Simulation summary

r2SCAN+rVV10 shifted to the HSE06 gap predicts that KTeS3 (P-1) has a refractive index at 589 nm nearly normal to the ac plane of 2.34, a refractive index at 589 nm in a direction 29° from the a axis of 2.83 and a refractive index n for 589 nm light polarised at 47° to the c axis of 3.24.
r2SCAN with spin–orbit coupling predicts that electrons in wurtzite GaAs (P63mc) has a (S²σ/τ)_max at T = 300 K subject to abs(S) ≥ 100 μV/K of 3.0 ×10¹⁰ W/(m K² s) and a (S²σ/τ)_max at T = 600 K subject to abs(S) ≥ 100 μV/K of 60 ×10¹⁰ W/(m K² s).
r2SCAN gives Y₄MgAg₃ intermetallic (Pmmm, #47) a C11 of 90.8 GPa, a C12 of 50.0 GPa, a C13 of 48.6 GPa, a C22 of 101 GPa, a C23 of 35.2 GPa and a C33 of 105 GPa.
r2SCAN predicts that Ta3Fe (P21/m) has a saturation magnetization of 0.045 T and a spin polarization P at the Fermi energy of 3 %.
r2SCAN gives Ni₃Pt intermetallic (Cmmm, #65) a formation energy per atom of -0.08 eV per atom.
r2SCAN gives the barium yttrium silver sulfide Ba₂YAg₅S₆ (C2/m, #12) (+0.5% (010) biaxial strain) a lowest Γ-point phonon frequency excluding acoustic modes (imaginary reported as negative) of 31.91 cm⁻¹.
r2SCAN with HSE06 band edges predicts that the Va_N defect in Ge₂ON₂ (Cmc2₁, #36) (chemical potential limit: equilibrium with host decomposition phases) (remark: further charges may be stable) has a defect formation energy ΔHD,q (q = -3, EF = EV) of 14.93 eV.
PBEsol predicts that Cr3Si-type Mo₃Al (ε_[111] = -2%, uniaxial) has a density of states N(E) averaged over approximately EF ± 0.2 eV of 0.425 states/eV per atom, an elastic strain energy of 5.706 meV/atom and an axial stress under uniaxial loading (tensile positive) of -5.960 GPa.
HSE06 predicts that Ga_Hf–Sc_Hf in ordered Hf₀.₅Zr₀.₅O₂ (Pc, #7) (chemically ordered alloy) (remark: Ga_Hf–Sc_Hf(-4) can rearrange into a lower defect; some electrons of Ga_Hf–Sc_Hf(-4) may be the host's own; the host may rearrange around Ga_Hf–Sc_Hf(-4); some electrons of Ga_Hf(-3) may be the host's own; the host may rearrange around Ga_Hf(-3)) has an Eb (energy cost of separating the pair) for Ga_Hf′′′ + Sc_Hf′ -> (Ga_Hf-Sc_Hf)′′′′ of -0.32 eV.
r2SCAN+U shifted to the HSE06 gap gives the actinium magnesium iron oxide Ac₂MgFeO₆ (C2/m, #12) a calculated absorption onset relative to the band gap of 0.25 eV, a direct absorption edge (α = 10 μm⁻¹) of 2.15 eV and an ideal solar cell efficiency for a 0.5 μm thick absorber with direct absorption only of 22.8 %.
vdW-DF-cx gives the potassium lanthanum tin oxide KLaSn₂O₆ (P4/mmm, #123) (ε_[100] = +2.4%, uniaxial) a volume of 14.0 Å³ per atom.
r2SCAN predicts that MgZn3S4 (P-43m) has a Zn 3d orbital occupancy per atom of 10, a Zn 3d-band center vs. VBM (occupied states) of -5.88 eV, a S 3p orbital occupancy per atom of 5.3 and a S 3p-band center vs. VBM (occupied states) of -2.21 eV.